Simulation summary

NpAc3O7 in Cmcm / HSE06 / calculated band gap: 3.1 eV